Computed values

Calculations on hole transport in gallium aluminum arsenide (Ga7AlAs8) (F-43m) with r2SCAN + spin-orbit coupling yield a maximum power factor divided by relaxation time at 300 K of 9.5 ×10¹⁰ W/(m K² s), a maximum power factor divided by relaxation time at 600 K of 34 ×10¹⁰ W/(m K² s) and a maximum power factor divided by relaxation time at 900 K of 61 ×10¹⁰ W/(m K² s).

Calculations on holes in LaAsTe (Pnma) with HSE06 + spin-orbit coupling yield a maximum power factor divided by relaxation time at 300 K of 11 ×10¹⁰ W/(m K² s), a maximum power factor divided by relaxation time at 600 K of 23 ×10¹⁰ W/(m K² s) and a maximum power factor divided by relaxation time at 900 K of 33 ×10¹⁰ W/(m K² s).

With r2SCAN + spin-orbit coupling, we obtain for conduction-band electrons in strontium aluminum niobate (Fm-3m) a maximum power factor divided by relaxation time at 300 K of 23 ×10¹⁰ W/(m K² s), a maximum power factor divided by relaxation time at 600 K of 57 ×10¹⁰ W/(m K² s) and a maximum power factor divided by relaxation time at 900 K of 80 ×10¹⁰ W/(m K² s).

Calculations on conduction-band electrons in gold niobium telluride (Au3NbTe4) (P-43m) with r2SCAN + spin-orbit coupling (remark: The undoped crystal's own electrons and holes change the coefficient by 10 μV/K or more up to 10¹⁸ per cm³ at 900 K, and the second set's often at heavier doping and lower temperature too. Those values hang on the gap, and on giving electrons and holes the same relaxation time. r2SCAN usually makes a gap too narrow. HSE06 gives these bands a gap of 1.46 eV) yield a maximum power factor divided by relaxation time at 300 K of 33 ×10¹⁰ W/(m K² s), a maximum power factor divided by relaxation time at 600 K of 43 ×10¹⁰ W/(m K² s) and a maximum power factor divided by relaxation time at 900 K of 46 ×10¹⁰ W/(m K² s).